Calculated properties

| Crystal | Symmetry | Functional | Remark | M_tot [μB per formula unit] |
|---|---|---|---|---|
| TlP₄F | No. 11 | r2SCAN+rVV10 | - | 0.00 |
| AgCl₃ | No. 164 | DFT-PBE | - | 0.00 |
| Mn₃NiSi₄ | No. 146 | PBEsol+SOC | - | 1.04 |
| Zn3MoO6 | P63/mcm | DFT-r2SCAN | - | 0.00 |
| CaBi₂O₄ | No. 15 | DFT-HSE06 | - | 0.00 |
| CoPt₃ | No. 129 | DFT-PBEsol | another spin order may be lower | 2.16 |
| TiNbPd₂ | No. 47 | DFT-r2SCAN | - | 0.00 |
| BaCoAsO₆ | No. 149 | PBEsol+SOC | another spin order may be lower | 2.00 |